r²SCAN+SOC predicts that Cu2HfS3 in C2/m has a r2SCAN band gap with spin-orbit coupling of 0.80 eV.

r²SCAN+SOC gives Cl2ILa in P2_1/m a r2SCAN band gap with spin-orbit coupling of 2.89 eV.